Formula & Functional & Auxiliary-field quantum Monte Carlo correction to the cohesive energy [eV atom⁻¹] \\
\hline
rocksalt strontium monotelluride & AFQMC on cohesion (against r2SCAN+rVV10) & -0.22 \\